DFT results

Within AM05, Na2Li2CaBi2 (R-3m) (remark: doubtful: it includes the strain energy of another functional's geometry) is found to have a formation energy of -0.6 eV per atom.

Silver at the aluminum position in TiCu2Al (Fm-3m) (1 in 8) was studied in r²SCAN, where its density of states within about 0.4 eV of the Fermi level equals 0.369 states/eV per atom.